Computed values

PBEsol run on GaBSb₂ (space group R3m, no. 160) finished: unit cell volume (hexagonal axes, 12 atoms) = 275.9 Å³
SevenNet-0+D3(BJ) (machine-learned potential) run on K2NiF4-type Rb₂MgF₄ finished: unit cell volume (14 atoms) = 231.1 Å³, volume per atom = 16.51 Å³
r2SCAN run on Ti₈Ta₂Rh (space group C2/m, no. 12) finished: unit cell volume (22 atoms) = 371.1 Å³, volume per atom = 16.87 Å³
r²SCAN+rVV10 run on CdPdBr₅ (space group C2/c, no. 15) finished: unit cell volume = 780.1 Å³, number of formula units Z = 4, volume per atom = 27.86 Å³
PBEsol run on SmSc₂O₄Cl (space group P4/mmm, no. 123) finished: unit cell volume = 119.8 Å³, number of formula units Z = 1, volume per atom = 14.98 Å³
r2SCAN run on BaGaN (space group P4/nmm, no. 129) finished: unit cell volume = 132.3 Å³, number of atoms in the cell = 6, volume per atom = 22.05 Å³
LDA run on Ni2InSb (space group P-6m2) finished: unit cell volume = 65.67 Å³, number of formula units Z = 1, volume per atom = 16.42 Å³
PBE run on BC8 Si finished: unit cell volume (16 atoms) = 294.9 Å³
r2SCAN run on Co2NiGa (space group I4/mmm) finished: unit cell volume = 91.60 Å³, number of atoms in the cell = 8
PBEsol run on MgIn₇ (space group Fm-3m, no. 225) finished: unit cell volume (Z = 4) = 790.9 Å³
r²SCAN+rVV10 run on LiTlO₂ (space group R-3m, no. 166) finished: unit cell volume (hexagonal axes) = 140.6 Å³, number of atoms in the cell = 12, volume per atom = 11.72 Å³
r2SCAN run on W₄Ga₂C₃ (space group P-6m2, no. 187) finished: unit cell volume (Z = 1) = 112.0 Å³, volume per atom = 12.44 Å³
PBEsol run on Au₂Al (space group Pnma, no. 62) finished: unit cell volume = 194.4 Å³, number of atoms in the cell = 12, volume per atom = 16.20 Å³
PBEsol run on Ca₂PtAu (space group Amm2, no. 38) finished: unit cell volume (Z = 2) = 185.7 Å³
PBEsol run on PtNi₃Ge₄ (space group R3, no. 146) finished: unit cell volume (hexagonal axes) = 324.5 Å³, number of formula units Z = 3, volume per atom = 13.52 Å³
PET-OMat-S (machine-learned potential) run on SrLa₃Mg₄ (space group P4/mmm, no. 123) finished: unit cell volume = 259.5 Å³, number of formula units Z = 1